DFT (LDA) gives Fe4SiGeO8 (space group F-43m) (remark: another spin order may be lower) a total spin moment per formula unit of 16.00 μB.
DFT-r2SCAN gives Gd3ScO (space group Pm-3m) a net moment of 0.00 μB/formula unit.
r2SCAN+U+rVV10 predicts that FeCuCs2Cl6 (space group I4/mmm) has a magnetic moment of 3.0 μB/formula unit.
r2SCAN+rVV10 predicts that Sc2SbTe3 (space group P-3m1) has a magnetic moment per formula unit of 0.00 μB.